Computed values

formula  symmetry  theory  bulk modulus K [GPa]  observed
monoclinic ZnHg₂Se₂I₂  No. 5  r2SCAN  19  -
orthorhombic Fe₂WB₄  No. 71  r2SCAN  270  -
LiZrIrSn  F-43m  PET-OMat-S (machine-learned potential)  137  -
triclinic Ta₂AuF₁₂  No. 2  r²SCAN+rVV10  18  -
triclinic Al₃Ba₃N₅  No. 2  r2SCAN  102  -
orthorhombic lead hafnium oxide (PbHfO₃)  No. 55  rev-vdW-DF2  134  bulk modulus 142 GPa (orthorhombic perovskite)
orthorhombic BaAs  No. 71  r²SCAN+rVV10  34  -
hexagonal palladium monotelluride  -  r2SCAN  105  -
cubic Sn₆Pd₆Ca₅  No. 229  r2SCAN  68  -
hexagonal AgBaC₈  No. 183  r²SCAN+rVV10  82  -
LaYLuAlO6  R3  SevenNet-l3i5 (machine-learned potential)  150  -
tetragonal PtFeP  No. 129  r2SCAN  151  -
rhombohedral Ru₂SrO₈  No. 148  r2SCAN  24  -
hexagonal In₃Ir₂Ba  No. 191  r²SCAN+rVV10  95  -
Zr2CAs  P63/mmc  r²SCAN+rVV10  173  -
La6PtZn5  Cmmm  r2SCAN  56  -